* α-AlF3, conduction-band electrons: PBEsol on HSE06 bands total density-of-states effective mass at 300 K 0.54 m₀, 300 K effective density of states of the band 1.0 ×10¹⁹ per cm³, modelled thermopower at 300 K for a carrier density of 1 × 10¹⁸ cm⁻³ -360 μV/K, PF_max (model, 300 K) 2.7 μW/(cm K²), electronic dielectric constant 1.90, static relative permittivity 4.7